hybrid DFT (HSE06) predicts that Li₃Sc₂Te₆Y (space group No. 12) has a theoretical direct gap Eg^dir of 2.07 eV, a bandgap calculated with spin–orbit coupling (SOC) of 1.01 eV and a theoretical lowest direct energy gap with spin–orbit effects of 1.93 eV.
r²SCAN with HSE06 band edges gives F on O's site in γ-BiB3O6 (space group P21/c) (site 4e at 0.23 0.58 0.94) a (+/0) donor level above the valence band of 3.64 eV and a donor ionization energy (+/0) of 1.29 eV.
DFT (r2SCAN) gives AlGa₃Ti₁₂ (space group No. 123) a Bader partial charge averaged over Ti sites of 0.54 e, a Bader partial charge averaged over Ga sites of -1.69 e and a Bader partial charge averaged over Al sites of -1.36 e.
DFT (r2SCAN) gives CuGaS₃Zn (space group No. 20) a ΔHf of -0.80 eV atom⁻¹.
r²SCAN with spin–orbit coupling gives Cs₂SeSn₂Te₂ (space group No. 12) a VB spin splitting of 0.00 meV, a linear-in-k valence-band spin-splitting parameter of 0.00 eV Å, a spin splitting of the conduction band of 0.00 meV and a SOC-induced spin-splitting parameter α (conduction band) of 0.00 eV Å.
DFT (r2SCAN) gives Co₆HfZn₆ (space group No. 71) a mean atomic volume of 13.0 Å³ per atom.
DFT (r2SCAN) gives GaNi₂Ta₂ (space group No. 65) a number of 4p electrons per gallium atom in filled states of 2.5 and a centre of gravity of the occupied Ga 4p states with respect to the Fermi energy of -3.68 eV.
DFT (r2SCAN) gives the (100) surface plane of CEr₂Fe₂Si₂ (space group No. 12) (top layer half a layer of C, then Er) a WF of 3.08 eV.
DFT (r2SCAN) predicts that CoIrLa₈Rh₂ (space group No. 10) has a bandgap calculated with spin–orbit coupling (SOC) of 0.00 eV.
hybrid DFT (HSE06) gives BiBO3 (space group P21/c) a theoretical direct gap Eg^dir of 4.48 eV and a bandgap calculated with spin–orbit coupling (SOC) of 3.90 eV.
SevenNet-0 (machine-learned potential) gives AgCs₂F₆Na (space group No. 225) a bulk modulus B of 28 GPa.
DFT (r2SCAN) predicts that Cu₄Ge₂La₃Sn₂ (space group No. 71) has a Bader partial charge averaged over La sites of 1.46 e, a Bader partial charge averaged over Cu sites of -0.31 e, a Bader partial charge averaged over Sn sites of -0.58 e and a Bader partial charge averaged over Ge sites of -0.99 e.